DFT-r2SCAN gives Y2CdPb3 (Cmmm, orthorhombic) a magnetic moment of 0.00 μB/formula unit.
mBEEF gives Hf2MnOs3 (R-3m, rhombohedral) (remark: another spin order may be lower) a magnetic moment of 2.36 μB per formula unit.
r2SCAN+D4 predicts that sodium trifluorocuprate (Pnma, orthorhombic) (remark: other calculations of this phase find no net moment) has a total magnetic moment per formula unit of 1.0 μB.
DFT-r2SCAN predicts that Ra2AgO4 (I4/mmm, tetragonal) has a total spin moment of 0.00 μB per formula unit.
DFT-PBEsol predicts that PtTlBi (F-43m, cubic) has a net magnetic moment per f.u. of 0.00 μB.
BEEF-vdW gives Ir2Co5Ni3 (P3m1, trigonal) (remark: another spin order may be lower) a net magnetic moment of 11.39 μB per formula unit.
DFT-r2SCAN predicts that Co2GaGe (P21) has a magnetic moment of 1.18 μB/formula unit.
DFT-r2SCAN gives TiMn4Fe3O12 (Im-3) (remark: another spin order may be lower) a magnetic moment of 26.10 μB/formula unit.